Simulation summary

crystal & space group & functional & volume-normalised absorption cross-section of a small spherical particle in water over 400–700 nm [μm²/μm³] & volume-normalised absorption cross-section of a small spherical particle in water over 700–1350 nm [μm²/μm³] \\
\hline
Zr$_6$AgIn & No. 200 & r2SCAN & 17 & 3.2 \\
Ho4Ni13C4 & Cmmm & r2SCAN & 18 & 5.7 \\
Mg3Ti2TaN6 & C2/m & r2SCAN & 4.8 & 12 \\
Ni$_3$SiP & No. 26 & r2SCAN & 17 & 5.4 \\
Pt$_2$TeSe & No. 160 & r2SCAN+rVV10 & 17 & 6.4 \\
PtCu$_4$Au & No. 47 & r2SCAN & 21 & 4.1 \\
orthorhombic Hf₄AgN₂ & Cmcm & r2SCAN & 17 & 5.5 \\
MgAg$_2$Zn$_3$ & No. 69 & r2SCAN & 9.7 & 3.3 \\